Computed values

compound & space group & functional & average bond length from S to its 6 closest atoms [angstrom] & average bond length from Se to its 6 closest atoms [angstrom] \\
\hline
La3NOSeS & Cm & r2SCAN & 3.128 & 3.169 \\